Calculated properties

[r2SCAN] Cu host with Zn solute at T = 800 K: free energy of solute segregation to grain boundaries = -0.144 eV, grain boundary segregation energy for the lowest-energy site = -0.183 eV, solute relaxation volume = 1.91 Å³
[r2SCAN] Cu host with Pb solute at T = 600 K: free energy of solute segregation to grain boundaries = -0.881 eV, grain boundary segregation energy for the lowest-energy site = -1.33 eV, solute relaxation volume = 14.3 Å³
[r2SCAN] Ni host with Ir solute at T = 700 K: free energy of solute segregation to grain boundaries = -0.203 eV, grain boundary segregation energy for the lowest-energy site = -0.434 eV, solute relaxation volume = 4.86 Å³
[r2SCAN] Cu host with Ca solute at T = 550 K: free energy of solute segregation to grain boundaries = -1.345 eV, grain boundary segregation energy for the lowest-energy site = -1.507 eV, solute relaxation volume = 14.247 Å³
[r2SCAN] Ru host with Ti solute at T = 650 K: free energy of solute segregation to grain boundaries = -0.293 eV, grain boundary segregation energy for the lowest-energy site = -0.357 eV, solute relaxation volume = 1.793 Å³